First-principles data

Q: What does r2SCAN meta-GGA give for a distorted perovskite SrHfS₃(010) slab (outermost layer SrS, subsurface S, from the bulk band edges)?
A: The surface electron affinity is 2.62 eV.